HSEsol predicts that a (101̄1) slab of Ga₈MgPd₆ (thickness ≈ 12 Å, indices referred to the ordered cell, In substituted for the outermost Ga) has an electron work function of 4.36 eV. r2SCAN+rVV10 shifted to the HSE06 gap predicts that GePdSe₃ in C2/m has a 589 nm refractive index along an indicatrix axis inclined at 4° to a of 3.20, a b-axis refractive index at 589 nm of 3.95 and a n(589 nm) nearly ⊥ ab of 4.06. DFT (r2SCAN) gives CsDyO₂ in R3̄m (in the RbDyO₂ lattice) a mean magnitude of the group velocity on the Fermi surface of 0.564 10⁵ m/s, a spin polarization P close to the Fermi level of -100 % and a maximum local spin moment of 4.811 Bohr magnetons. DFT (r2SCAN) predicts that Rh3SnH in Pm-3m has an unscreened free-electron (Drude) plasma energy of 4.08 eV, a ħω of the lowest plasmon of 14.38 eV, a solar absorptance of an opaque sample of 40 %, a visible light transmittance of a 10 nm film of 12 % and an avg. Im ε_inter for λ from 800 to 2500 nm of 31. r2SCAN + SOC predicts that conduction electrons in BaS₄SrTi in P2₁/m has a maximum PF/τ at room temperature of 8.1 ×10¹⁰ W/(m K² s), a maximum PF/τ at 600 K of 13 ×10¹⁰ W/(m K² s) and a maximum PF/τ at 900 K of 16 ×10¹⁰ W/(m K² s). PBEsol + SOC gives CaTaIr2Al in I-4m2 an electron-phonon interaction constant λ_el-ph of 0.36, a relative contribution of the three lowest phonon branches to λ of 50 %, a superconducting transition temperature of 0.00 K, an anisotropic superconducting transition temperature of 0.00 K, a Sommerfeld constant γ including the electron-phonon factor (1 + λ) of 9.1 mJ/(K² mol of formula units) and a N_↑(E_F) + N_↓(E_F) of 0.57 per eV per atom. DFT (r2SCAN) predicts that AlGeV in P4/nmm (remark: metallic, and in good metals electrons carry most of the heat) has a bulk/shear modulus ratio of 2.05, a speed of sound (longitudinal) of 6.32 km/s, a transverse wave speed c_T of 3.44 km/s, an average sound speed v_avg of 3.84 km/s, a θ_D of 460 K and a minimum lattice thermal conductivity of 1.2 W/m·K. r2SCAN shifted to the HSE06 gap + SOC gives rubidium lead trichloride in R3̄ a long-wavelength index of refraction of 1.79, an electronic part of the relative permittivity (ε_el) of 3.21, a n(589 nm) of 1.85, a birefringence in the long-wavelength limit of 0.020, an optical birefringence at 589 nm of 0.024 and a constringence of 20. hybrid DFT (HSE06) predicts that Li₇Mn₅O₁₂ in P2/m (-3% (100) biaxial strain, out-of-plane dimension fixed) has a net magnetic moment μ of 0.50 μB per atom. r2SCAN+rVV10 gives Ba4PoSe3 in Pmmm a V_zz(Po) of -6.08 ×10²¹ V/m² and an asymmetry parameter of the electric field gradient at Po of 0.66. r2SCAN+rVV10 gives a chalcopyrite As₂MgSn(110) slab (terminated by As2MgSn over As2MgSn, from the bulk band edges) a valence band maximum below the vacuum level of 5.34 eV. r2SCAN+rVV10 predicts that NiSe₇Ta₂ in C2/m has a C11 of 38.2 GPa, a C12 of 13.7 GPa, a C13 of 22.6 GPa, a C22 of 155 GPa, a C23 of 30.8 GPa and a C33 of 81.4 GPa.